Simulation summary

DFT (PBEsol) run on In2Ge2S7 (Fd-3m) finished: volume of the unit cell (88 atoms) = 1786 Å³
PET-MAD-S 1.6 (machine-learned potential) run on Sc2Pd2CuAu (Amm2) finished: cell volume V (Z = 2) = 201.4 Å³, volume per atom = 16.78 Å³
rSCAN run on bcc Nb finished: cell volume = 35.75 Å³, number of atoms in the cell = 2, volume per atom = 17.88 Å³
DFT (r2SCAN) run on α-Zr2O(PO4)2 (C2/m) finished: volume of the unit cell (Z = 4) = 692.6 Å³